Q: What does DFT (r2SCAN) give for tetragonal CoFe4Pd3 (space group P4/mmm, No. 123)?
A: The conventional cell volume is 105.2 Å³, the number of formula units Z is 1 and the volume per atom is 13.15 Å³.

Task: estimate the PBE+D3(BJ) result for orthorhombic AlB3N3P (space group Pmm2, No. 25).
Answer: conventional cell volume (8 atoms) 91.80 Å³ and volume per atom 11.47 Å³

Q: What does DFT (PBE) give for trigonal Mo2N (dimolybdenum nitride) (space group P-3m1, No. 164)?
A: The conventional cell volume is 36.90 Å³ and the number of atoms in the cell is 3.

Q: What does DFT (PBEsol) give for zinc-blende indium phosphide (space group F-43m, No. 216)?
A: The conventional cell volume is 203.1 Å³ and the number of atoms in the cell is 8.

Q: What does hybrid DFT (HSE06) give for Bi3O4Cl (space group C2/c)?
A: The conventional cell volume is 621.4 Å³ and the number of formula units Z is 4.

Task: estimate the hybrid DFT (HSE06) result for orthorhombic AgCu4NiPt2 (space group Pmm2, No. 25).
Answer: conventional cell volume 107.1 Å³ and number of formula units Z 1

Q: What does r2SCAN+rVV10 give for fcc argon?
A: The conventional cell volume is 137.8 Å³, the number of atoms in the cell is 4 and the volume per atom is 34.44 Å³.

Task: estimate the PET-OMat-S (machine-learned potential) result for monoclinic CrMo3N6Ta2 (space group C2/m, No. 12).
Answer: conventional cell volume 241.4 Å³, number of atoms in the cell 24 and volume per atom 10.06 Å³

Task: estimate the HSE06+D3 result for triclinic C18H4F4N4Te4 (space group P-1, No. 2).
Answer: conventional cell volume (34 atoms) 490.8 Å³

Task: estimate the DFT (PBE) result for ZnCdAl4O8 (space group F-43m).
Answer: conventional cell volume 579.5 Å³ and number of atoms in the cell 56

Task: estimate the DFT (PBEsol) result for orthorhombic CHfNb (space group Fmmm, No. 69).
Answer: conventional cell volume (Z = 8) 322.3 Å³

Q: What does DFT (PBEsol) give for tetragonal MoPd8 (space group I4/mmm, No. 139)?
A: The conventional cell volume (18 atoms) is 261.5 Å³.

Q: What does MEAM (force field) give for cubic Pt (platinum) (space group Fm-3m, No. 225)?
A: The conventional cell volume is 60.12 Å³, the number of atoms in the cell is 4 and the volume per atom is 15.03 Å³.

Q: What does DFT (r2SCAN) give for tetragonal Pt9Si (space group P4/nmm, No. 129)?
A: The conventional cell volume is 624.4 Å³ and the number of atoms in the cell is 40.

Task: estimate the DFT (r2SCAN) result for rhombohedral CuNbS3 (space group R-3, No. 148).
Answer: conventional cell volume (hexagonal axes) 541.9 Å³, number of atoms in the cell 30 and volume per atom 18.06 Å³

Task: estimate the DFT (PBE) result for tetragonal BaCl6Cs2Pb (space group P4/mmm, No. 123).
Answer: conventional cell volume (10 atoms) 409.9 Å³

Task: estimate the DFT (r2SCAN) result for FeCo5 (space group Cmmm).
Answer: conventional cell volume (12 atoms) 131.9 Å³

Task: estimate the DFT-LDA result for V3Cu (space group Cmmm).
Answer: conventional cell volume (Z = 2) 97.17 Å³

Q: What does DFT (r2SCAN) give for rhombohedral BaTiO3 (space group R3m)?
A: The conventional cell volume (hexagonal axes) is 194.8 Å³ and the number of formula units Z is 3.

Task: estimate the MACE-MPA-0 (machine-learned potential) result for tetragonal Cr4Ru (space group I4/m, No. 87).
Answer: conventional cell volume 121.7 Å³ and number of atoms in the cell 10

Task: estimate the CHGNet 0.3.0 (machine-learned potential) result for TaNbO5 (space group C2/m).
Answer: conventional cell volume (Z = 4) 400.2 Å³ and volume per atom 14.29 Å³

Task: estimate the r2SCAN+rVV10 result for trigonal Ba2IrN2Rh (space group P-3m1, No. 164).
Answer: conventional cell volume 153.7 Å³, number of atoms in the cell 6 and volume per atom 25.62 Å³

Task: estimate the DFT (PBEsol) result for orthorhombic GeSiZr3 (space group Cmmm, No. 65).
Answer: conventional cell volume (Z = 4) 371.4 Å³ and volume per atom 18.57 Å³

Task: estimate the DFT (r2SCAN) result for triclinic Ge2SiSr2 (space group P-1, No. 2).
Answer: conventional cell volume (Z = 2) 276.5 Å³